First-principles data

* Cu$_{2}$Al (C2/m), in the unit cell of Ag$_{2}$Al: PBEsol lowest ω$_{opt}$(Γ) (< 0 if imaginary) 50.06 cm^-1
* NiGe3Se2Te2 (Cm), on the lattice of SnGe3Se2Te2: r2SCAN lowest ω$_{opt}$(Γ) (< 0 if imaginary) 33.82 cm^-1
* SrAl$_{2}$GaGe (Imm2): PBEsol lowest ω$_{opt}$(Γ) (< 0 if imaginary) 56.11 cm^-1, electron-phonon coupling strength λ 0.504, mean free path l$_{e}$ of conduction electrons at 300 K 6.847 nm
* Ni3In (Pm-3m), +2% uniaxial strain along [110], other dimensions held: r2SCAN lowest ω$_{opt}$(Γ) (< 0 if imaginary) 126.5 cm^-1
* TlGa$_{2}$AlAs$_{4}$ (I$\bar{4}$2m): r2SCAN lowest ω$_{opt}$(Γ) (< 0 if imaginary) 57.61 cm^-1
* Ag$_{2}$In (Cmcm), (001) in-plane biaxial strain of -1.5%: r2SCAN (remark: doubtful: the k-mesh, or the interpolation on it, may be too coarse) lowest ω$_{opt}$(Γ) (< 0 if imaginary) 59.68 cm^-1
* CsZn₄P₃ (P4/mmm), +2.4% [001] uniaxial strain: PBEsol (remark: doubtful: the smearing may have much effect on the result) lowest ω$_{opt}$(Γ) (< 0 if imaginary) -68.87 cm^-1
* SrCrF$_{6}$ (R$\bar{3}$): PBEsol (remark: doubtful: it relaxed to a cell whose proportions differ from the given one's by over 8%) lowest ω$_{opt}$(Γ) (< 0 if imaginary) 56.24 cm^-1
* Cd2Fe3Si (R-3m), +2.4% biaxial strain in the (0001) plane: SevenNet-0 (machine-learned potential) lowest ω$_{opt}$(Γ) (< 0 if imaginary) 77.93 cm^-1
* RbBaSrO$_{6}$I (R3): PBEsol lowest ω$_{opt}$(Γ) (< 0 if imaginary) 79.53 cm^-1, ⟨ε$_{∞}$⟩ 3.226, static refractive index n(0) averaged over directions 1.796, birefringence (n$_{e}$ − n$_{o}$) -0.070
* MgPb$_{7}$SSe$_{7}$ (P3m1): PBEsol (remark: doubtful: the cells may differ in a second way, such as a distortion that only some of them made, so their differences needn't come from the stated change) lowest ω$_{opt}$(Γ) (< 0 if imaginary) 16.45 cm^-1
* LaPdPb$_{2}$Si (I4mm), in the unit cell of LaPdGe$_{2}$Si: PBEsol lowest ω$_{opt}$(Γ) (< 0 if imaginary) 87.39 cm^-1
* InGaN$_{2}$ (R3m): PBEsol lowest ω$_{opt}$(Γ) (< 0 if imaginary) 62.67 cm^-1
* Ca$_{2}$PtAuP$_{2}$ (P$\bar{6}$m2), (001) in-plane biaxial strain of +1.5%: SevenNet-0 (machine-learned potential) lowest ω$_{opt}$(Γ) (< 0 if imaginary) 28.82 cm^-1
* Ga$_{2}$AlAsSb$_{2}$ (I$\bar{4}$m2): PET-OMat-S (machine-learned potential) lowest ω$_{opt}$(Γ) (< 0 if imaginary) 29.72 cm^-1
* SrMg$_{2}$Sb$_{2}$O$_{8}$ (R$\bar{3}$), in the unit cell of SrMg$_{2}$P$_{2}$O$_{8}$: PBEsol lowest ω$_{opt}$(Γ) (< 0 if imaginary) 82.27 cm^-1, ⟨ε$_{∞}$⟩ 4.055, static refractive index n(0) averaged over directions 2.014, birefringence (n$_{e}$ − n$_{o}$) -0.037
* YSc$_{3}$Al$_{4}$Sn$_{4}$ (Cm): SevenNet-0 (machine-learned potential) lowest ω$_{opt}$(Γ) (< 0 if imaginary) 59.20 cm^-1
* SiP (C2/m), -1.5% uniaxial strain along [010]: rVV10 lowest ω$_{opt}$(Γ) (< 0 if imaginary) 95.01 cm^-1
* BaSrB$_{2}$O$_{5}$ (P1): PBEsol lowest ω$_{opt}$(Γ) (< 0 if imaginary) 87.50 cm^-1, ⟨ε$_{∞}$⟩ 3.003, static refractive index n(0) averaged over directions 1.733
* BaTaBiO$_{6}$ (P312): r2SCAN lowest ω$_{opt}$(Γ) (< 0 if imaginary) 62.40 cm^-1, ⟨ε$_{∞}$⟩ 4.175, static refractive index n(0) averaged over directions 2.043, birefringence (n$_{e}$ − n$_{o}$) -0.410
* K$_{2}$ScInO$_{4}$ (P2/m): PBEsol lowest ω$_{opt}$(Γ) (< 0 if imaginary) 111.2 cm^-1, ⟨ε$_{∞}$⟩ 3.940, static refractive index n(0) averaged over directions 1.985
* 2H-SnS$_{2}$ (P$\bar{3}$m1), (10$\bar{1}$0) in-plane biaxial strain of +1.6%, no out-of-plane cell relaxation: CHGNet 0.3.0+D3(BJ) (machine-learned potential) lowest ω$_{opt}$(Γ) (< 0 if imaginary) 131.2 cm^-1
* ScInCS (P2/m): PET-MAD-S 1.6 (machine-learned potential) lowest ω$_{opt}$(Γ) (< 0 if imaginary) 112.2 cm^-1
* Ca$_{3}$ZrTi$_{2}$O$_{9}$ (P$\bar{3}$m1): rigid-ion Morse (force field) lowest ω$_{opt}$(Γ) (< 0 if imaginary) -122.9 cm^-1
* rutile GeO2 (P42/mnm), +3% shear strain between [001] and [110]: HSE12s lowest ω$_{opt}$(Γ) (< 0 if imaginary) 181.0 cm^-1
* MgZrIrGa (F$\bar{4}$3m): r2SCAN lowest ω$_{opt}$(Γ) (< 0 if imaginary) 136.0 cm^-1, average lattice thermal conductivity at 300 K 6.422 W m-1 K-1, lattice thermal conductivity (κ$_{xx}$ + κ$_{yy}$ + κ$_{zz}$)/3 at 300 K with one isotope per element 6.509 W m-1 K-1
* Cu$_{2}$GaPSe$_{4}$ (I$\bar{4}$2m), in the unit cell of Cu$_{2}$GaAsSe$_{4}$: PET-OMat-S (machine-learned potential) lowest ω$_{opt}$(Γ) (< 0 if imaginary) 46.10 cm^-1
* SrAg$_{2}$Ga (R$\bar{3}$m): HISS lowest ω$_{opt}$(Γ) (< 0 if imaginary) 46.55 cm^-1
* Ca3Sb2S4Te2 (R-3m), +1.5% biaxial strain in the (0001) plane: MACE-MPA-0+D3(BJ) (machine-learned potential) lowest ω$_{opt}$(Γ) (< 0 if imaginary) 29.91 cm^-1
* CaYPt$_{2}$ (P4/mmm), -0.75% [001] uniaxial strain: r2SCAN lowest ω$_{opt}$(Γ) (< 0 if imaginary) 71.82 cm^-1
* Pb$_{3}$ZnSe$_{4}$ (Amm2): WC lowest ω$_{opt}$(Γ) (< 0 if imaginary) 32.17 cm^-1
* SrAgCuGe$_{2}$ (I$\bar{4}$m2): HSE06 lowest ω$_{opt}$(Γ) (< 0 if imaginary) 61.53 cm^-1